First-principles data

r2SCAN+U predicts that NiFeOF₃ (space group Amm2, no. 38) has a cell volume per atom of 11 Å^3/atom.